Computed values

r²SCAN run on Cr-Au-Bi compound CrAu₇Bi (C2/m) finished: computed band gap = 0.00 eV
r2SCAN+U run on YNiSO₇H₃ (Pnma) finished: computed band gap = 4.42 eV
HSE06 with spin-orbit coupling run on Rb₂TeSe₄ (C2/m) finished: computed band gap = 1.62 eV
DD-r2SCANH with spin-orbit coupling run on TiNa₂TeO₆ (R3) finished: computed band gap = 5.80 eV
BEEF-vdW run on NbNi8 (I4/mmm) finished: computed band gap = 0.00 eV
HSE06 run on Ca2LaInSeS3 (Pm) finished: computed band gap = 0.45 eV
HSE06 run on HgSbP (R3m), on the lattice of HgAsP (remark: doubtful: it relaxed to a cell whose proportions differ from the given one's by over 8%) finished: computed band gap = 0.84 eV
HISS run on zirconium tantalum carbide (ZrTa₂C) (Cmmm), -1% biaxial strain in the (001) plane finished: computed band gap = 0.00 eV
HSE06+D3(BJ) run on AsTe2 (R-3m), on the lattice of AsSe2 finished: computed band gap = 0.00 eV
HSE06 run on CoIn (P6/mmm) finished: computed band gap = 0.00 eV
HSE06 run on Ba₃Sb₂Se₇ (C2/c) finished: computed band gap = 1.98 eV
HSE06 run on AgGeTaO5 (C2/c) finished: computed band gap = 3.96 eV
HSE06 run on KNbAs2O8 (P21/c) finished: computed band gap = 5.31 eV
HSE06 run on Au2Pb (Fd-3m), -0.5% biaxial strain in the (001) plane finished: computed band gap = 0.00 eV [observed: unstrained Au2Pb (Fd-3m): band gap = 0 eV (a metal, no gap)]
r²SCAN run on Nd-Rh-In compound NdRhIn₅ (P4/mmm) (remark: 4f levels left out) finished: computed band gap = 0.00 eV
PBEsol run on iridium molybdenum oxide (IrMoO₅) (Amm2), at 6 GPa finished: computed band gap = 0.00 eV